Calculated properties

PET-OMAD-S (machine-learned potential) predicts that LiNbN2 (R-3m) has a unit-cell volume (hexagonal axes, Z = 3) of 148.1 Å³.
rVV10 gives Ti2S3Se (Pm) a unit-cell volume of 122.1 Å³, a number of formula units Z of 1 and a volume per atom of 20.36 Å³.
BEEF-vdW predicts that YOs3B2 (P6/mmm) has a unit-cell volume (Z = 1) of 81.23 Å³ and a volume per atom of 13.54 Å³.
HSE predicts that BaSrAl4S4Se4 (C222) has a unit-cell volume (28 atoms) of 744.2 Å³.
GGA-PBEsol gives pyrite-type lead dioxide a unit-cell volume of 154.1 Å³ and a number of atoms in the cell of 12.
rev-vdW-DF2 predicts that spinel Y2MgS4 has a unit-cell volume of 1367 Å³ and a number of formula units Z of 8.
r2SCAN+rVV10 predicts that LaMnAsTe (Pmmn) has a unit-cell volume (Z = 2) of 219.8 Å³.
LC-ωPBE predicts that magnesium nitride (P-3m1) has a unit-cell volume (Z = 1) of 55.85 Å³.
r2SCAN+rVV10 gives 1T-germanium ditelluride (P-3m1) a unit-cell volume of 85.05 Å³ and a number of formula units Z of 1.
optB88-vdW gives Ba4Ga4SnSe12 (P-421c) a unit-cell volume of 1239 Å³, a number of atoms in the cell of 42 and a volume per atom of 29.51 Å³.
GGA-PBEsol predicts that LaIrAs (I41md) has a unit-cell volume (12 atoms) of 259.1 Å³.
SevenNet-0 (machine-learned potential) predicts that AlInSb2 (P-4m2) has a unit-cell volume of 133.3 Å³ and a number of formula units Z of 1.